Calculated properties

tetragonal La2Mn3IrSi4 (P-4m2) / DFT-r2SCAN / magnetic polarization J: 0.23 T / DOS spin polarization at EF: 24 %
orthorhombic CrNi14Rh (Amm2) / DFT-r2SCAN / magnetic polarization J: 0.87 T / DOS spin polarization at EF: -55 %
cubic Mn11Si5 (Pm-3m) / DFT-r2SCAN / magnetic polarization J: 0.066 T / DOS spin polarization at EF: 100 %
trigonal SrInPuCl6 (P-31c) / r²SCAN+U / magnetic polarization J: 0.19 T